hexagonal WN (tungsten mononitride) (space group P63mc) by RPBE -> volume of the conventional unit cell (Z = 2) 48.11 Å³
trigonal Ta32PbBa7O88 (space group P312) by r²SCAN -> volume of the conventional unit cell (Z = 1) 1718 Å³